Calculated properties

As4Te3 (R-3m) by r²SCAN → unit cell volume (hexagonal axes, Z = 3) 558.1 Å³
Li$_2$LaAs (Cmcm) by r²SCAN → unit cell volume (16 atoms) 437.9 Å³, volume per atom 27.37 Å³